Calculated properties

According to HSE06 + SOC, electrons as charge carriers in BaSrMgP$_{2}$ (barium strontium magnesium phosphide) (space group Cmc2$_{1}$) has a S at carrier concentration 1e+18 cm⁻³ and T = 900 K of -626 μV K⁻¹, a S at carrier concentration 1e+19 cm⁻³ and T = 900 K of -429 μV K⁻¹, a S at carrier concentration 1e+20 cm⁻³ and T = 900 K of -247 μV K⁻¹ and a S at carrier concentration 1e+21 cm⁻³ and T = 900 K of -112 μV K⁻¹.